Computed values

Within GGA-PBEsol, MoWCoNi2Si4 [Cm] is found to have a cell volume V (18 atoms) of 247.9 Å³. TiNiPd₂ [P4/mmm] was studied in r2SCAN+rVV10, where its cell volume V (Z = 1) equals 54.15 Å³. Within r²SCAN, CoNi₃Pt₂ [Pm] is found to have a cell volume V (6 atoms) of 74.88 Å³. Within r²SCAN, SrMgAl₂ [Cmcm] is found to have a cell volume V of 400.3 Å³ and a number of formula units Z of 4. CuAsTeSe [P2₁/c] was studied in r²SCAN, where its cell volume V equals 424.6 Å³ and its number of formula units Z equals 4. Within GGA-PBEsol, dicobalt nitride (Co₂N) [Pnnm] is found to have a cell volume V (6 atoms) of 52.87 Å³. Within r²SCAN, Ce₅ThS₆ [C2/m] is found to have a cell volume V (24 atoms) of 579.6 Å³. Within DFT-LDA, Hg₂Ga₂O₅ [R3m] is found to have a cell volume V (hexagonal axes, Z = 3) of 337.6 Å³.